According to r²SCAN, La8MgAg2 (space group C2/m) has a free-carrier plasma frequency of 2.49 eV, a root-mean-square Fermi velocity of 2.77 ×10⁵ m/s, a λ × ρ0 of 23.7 ×10⁻¹⁶ Ω m², a plasma frequency along the direction where it is lowest of 2.21 eV, a max. plasma freq. of 2.66 eV and an electrical resistivity times electron mean free path (ρ·λ) for transport along the best axis of 21.2 ×10⁻¹⁶ Ω m². According to r²SCAN, Ga3AgY3Ge2 (space group P-62m) has an avg. Bader charge (Y) of 1.60 e, an avg. Bader charge (Ag) of -0.84 e, an avg. Bader charge (Ga) of -0.32 e and an avg. Bader charge (Ge) of -1.49 e. According to r²SCAN, AlNb8C4 (space group C2/m) has a net spin moment of 0.00 μ_B/atom. According to r2SCAN+rVV10, EuCaCs2Sb2 (space group P-4m2) has a computed lowest direct bandgap of 0.58 eV and a computed band gap with SOC of 0.29 eV.